When tetragonal Ta₃W₂Mo in #123 is calculated with SevenNet-l3i5 (machine-learned potential), the G_Hill is 57.82 GPa, the VRH Young's modulus is 161.1 GPa, the c11 is 318.2 GPa, the c12 is 218.5 GPa, the c13 is 218.6 GPa and the c33 is 317.6 GPa. When orthorhombic Ba₃WN₄ in #31 is calculated with r2SCAN, the average Bader charge of Ba is 1.41 e, the average Bader charge of W is 2.35 e and the average Bader charge of N is -1.65 e. When Cu3Pd3In2SnSb in Pm (+1.5% biaxial strain in the (001) plane, other dimensions held) is calculated with r2SCAN, the mean density of states in a window of roughly ±0.2 eV centred on E_F is 0.278 states/eV per atom and the ⟨σ_∥⟩ (tension positive) is 3.516 GPa. We ran HSE06 on MgHgS2 in P3m1 (+0.75% uniaxial strain along [1-100]) and found that its lowest optical-branch frequency at the BZ center (negative for an imaginary mode) is 25.78 1/cm. When trigonal CaMg₂Bi₂ in #164 is calculated with r2SCAN with spin–orbit coupling (remark: The undoped crystal's own electrons and holes change the coefficient by 10 μV/K or more up to 10¹⁸ per cm³ at 600 K and up to 10¹⁹ at 900 K, and the second set's often at heavier doping and lower temperature too. Those values hang on the gap, and on giving electrons and holes the same relaxation time. r2SCAN usually makes a gap too narrow. HSE06 gives these bands a gap of 0.51 eV), the Seebeck tensor component S_aa at 300 K without doping is -379 uV/K, the Seebeck tensor component S_aa at 600 K without doping is -231 uV/K, the Seebeck tensor component S_aa at 900 K without doping is -180 uV/K, the Seebeck coefficient S_c of the undoped material at 300 K is 759 uV/K, the Seebeck coefficient S_c of the undoped material at 600 K is 384 uV/K and the Seebeck coefficient S_c of the undoped material at 900 K is 259 uV/K. When cubic Ta₃Cu₃N in #227 is calculated with r2SCAN, the interband ε_2 at 3 eV is 13 and the interband ε_2 at 5 eV is 9.0. We ran r2SCAN on Ca3Pt8Ag in R3m and found that its Fermi-level DOS projected onto Ca 3d orbitals (per eV per Ca atom) is 0.22, its Fermi-level DOS projected onto Pt 5d orbitals (per eV per Pt atom) is 0.56 and its Fermi-level DOS projected onto Ag 4d orbitals (per eV per Ag atom) is 0.024. We ran r2SCAN on Heusler Ru2MnGa in Fm-3m and found that its site-resolved spin magnetic moment of Mn is 3.05 μ_B. We ran r2SCAN+U on monoclinic La₂ZnMnO₆ in #12 and found that its mean atomic spin moment of manganese including its induced spin density is 3 μ_B. When oxygen on the phosphorus site (O_P) in orthorhombic cadmium diphosphide (site 4a at 0.01 0.73 0.15) is calculated with r2SCAN with HSE06 band edges, the number of unpaired electrons (q = +1) is 0.00, the number of unpaired electrons (q = 0) is 1 and the number of unpaired electrons (q = -1) is 0.00. When monoclinic Y₄SbAsS₂ in #10 is calculated with r2SCAN, the optical absorption per unit volume of a small spherical particle in water between 400 and 700 nm is 13 μm²/μm³ and the optical absorption per unit volume of a small spherical particle in water between 700 and 1350 nm is 19 μm²/μm³. When monoclinic TlCu₂O₂(SeO₄)₂ in #12 is calculated with r2SCAN, the Fermi-level DOS projected onto Tl 6s orbitals (per eV per Tl atom) is 0.002, the Fermi-level DOS projected onto Tl 6p orbitals (per eV per Tl atom) is 0.002, the Fermi-level DOS projected onto Cu 3d orbitals (per eV per Cu atom) is 0.042, the Fermi-level DOS projected onto Se 4p orbitals (per eV per Se atom) is 0.001 and the Fermi-level DOS projected onto O 2p orbitals (per eV per O atom) is 0.093. When tetragonal ScTe₄ in #124 is calculated with PBEsol with spin–orbit coupling, the SC gap is 0.044 meV, the London penetration depth λ_L is 75 nm, the SC coherence length (ξ) is 1900 nm, the phonon-enhanced Sommerfeld coefficient is 6.0 mJ/(K² mol of formula units), the sum of the spin-up and spin-down DOS at the Fermi energy is 0.36 per eV per atom and the Drude plasma energy is 3.1 eV. We ran HSE06 with spin–orbit coupling on CdTe/CdₓMg₁₋ₓTe (x = 0.3125) (substrate: CdTe(001)) and found that its conduction band lineup (second layer measured from the first layer) is 0.618 eV, its valence band lineup (first layer measured from the second layer) is 0.429 eV, its computed energy gap of the first layer is 1.27 eV and its computed energy gap of the second layer is 2.31 eV. When monoclinic C₁₀H₈N₄O₂ in #14 is calculated with r2SCAN+rVV10, the electron occupation of the 2p subshell per nitrogen atom is 3.6 and the VBM-referenced center of mass of the occupied N 2p partial DOS is -3.17 eV. We ran PBEsol on monoclinic BaAgSn in #5 and found that its V/N is 28.6 Å³ per atom. When CuNb4C2S4 in P3m1 is calculated with r2SCAN+rVV10, the formation energy per atom is -0.95 eV atom⁻¹. When triclinic Li₅Nb₆O₁₈ in #1 is calculated with r2SCAN, the elastic tensor component C11 is 172 GPa, the elastic tensor component C12 is 70.8 GPa, the elastic tensor component C13 is 75.5 GPa, the elastic tensor component C22 is 178 GPa, the elastic tensor component C23 is 60.4 GPa and the elastic tensor component C33 is 199 GPa. When a neutral lanthanum monovacancy (V_La) in tetragonal La₂Au₃Ga₄Sn in #115 (La-rich) is calculated with r2SCAN, the formation enthalpy is 4.04 eV. We ran r2SCAN on cubic Ca₄MgCu in #216 and found that its Fermi-level DOS projected onto Ca 3d orbitals (per eV per Ca atom) is 0.78 and its Fermi-level DOS projected onto Cu 3d orbitals (per eV per Cu atom) is 0.047. We ran r2SCAN on monoclinic Ca₃CuAl₃ in #12 and found that its unscreened free-carrier plasma energy ħω_p is 3.70 eV, its lowest of the three principal unscreened plasma energies is 2.41 eV, its lowest plasmon frequency is 11.82 eV, its −ε_1/ε_2 at 633 nm is 0.64, its total solar absorptance of an opaque surface is 35 % and its VLT (10 nm film) is 36 %. We ran r2SCAN on monoclinic La₄FeOS₆ in #8 and found that its V/N is 22.8 Å³ per atom. When orthorhombic CaIr₂C₂ in #70 is calculated with LDA (remark: doubtful: it includes the strain energy of another functional's geometry), the formation energy per atom is 0.13 eV atom⁻¹. We ran r2SCAN+rVV10 on orthorhombic Cs₂ScGaSe₄ in #70 and found that its V_zz(Cs) is 6.79 ×10²¹ V/m², its cesium electric field gradient (EFG) asymmetry parameter is 0.44, its magnitude of the Cs quadrupole coupling constant is 0.563 MHz, its highest Cs NQR frequency is 0.118 MHz, its V_zz(Sc) is -1.00 ×10²¹ V/m² and its scandium electric field gradient (EFG) asymmetry parameter is 0.83.